{"formula": "CdNi2TeO6", "sg": "R3", "xc": "r²SCAN+DMFT at 600 K with no U on the anions, paramagnetic, at long wavelengths", "long-wave refractive index by DMFT": 2.084}
{"formula": "alpha-vanadyl sulfate", "xc": "r²SCAN+DMFT at 600 K with no U on the anions, paramagnetic, at long wavelengths", "long-wave refractive index by DMFT": 1.94, "lab value": "VO(SO4) (phase not stated): refractive index = 1.731 (at 589 nm, least principal value)"}